r²SCAN with HSE06 band edges gives Y2Au deposited on Ga2AsP(110) (remark: this method failed its lab check) an n-type Schottky barrier height of 0.87 eV and a p-type Schottky barrier height of 0.94 eV.
r²SCAN+rVV10 with HSE06 band edges gives Nb(110) on La2Pd2O5(100) (remark: this method failed a lab check: a barrier's change between two metals on one substrate) an n-type Schottky barrier height of 0.757 eV and a p-type Schottky barrier height of 2.10 eV.